Computed values

| compound | symmetry | case | functional | remark | result |
|---|---|---|---|---|---|
| buetschliite (K2CaC2O6) | - | - | r2SCAN | - | electric field gradient V_zz at K 2.26 ×10²¹ V/m²; η_Q(K) 0.00; absolute value of the nuclear quadrupole coupling constant of potassium 3.30 MHz; highest K NQR frequency 1.65 MHz; electric field gradient V_zz at Ca 0.00 ×10²¹ V/m²; electric field gradient V_zz at C 3.12 ×10²¹ V/m² |
| CaAs2O6 | P-31m | holes | HSE06+SOC | The holes are so heavy that they may hop rather than move in bands, which the calculation assumes | (PF/τ)_max (300 K) 24 ×10¹⁰ W/(m K² s); (PF/τ)_max (600 K) 31 ×10¹⁰ W/(m K² s); (PF/τ)_max (900 K) 31 ×10¹⁰ W/(m K² s) |
| GdSO3F | P21/m | - | r2SCAN | - | saturation magnetisation μ_0M_s 0.81 T |
| CaIrO3-type MgGeO3 | - | substitutional F on the O site, Wyckoff 4c, x = 0, y = 0.92, z = 0.25, in the chemical potential limit that most favors the defect | r2SCAN with HSE06 band edges | further charges may be stable | defect formation energy at the valence band maximum (q = +1) -2.30 eV; defect formation energy at the valence band maximum (q = -1) 7.17 eV |